Computed values

## NiPTe (P3m1)
DFT (LDA) results
unit cell volume: 50.82 Å³
number of formula units Z: 1

## MgSnS2 (P4/nmm)
PET-OMAD-S (machine-learned potential) results
remark: doubtful: it relaxed to a cell whose proportions differ from the given one's by over 8%
volume of the unit cell: 335.3 Å³
number of formula units Z: 4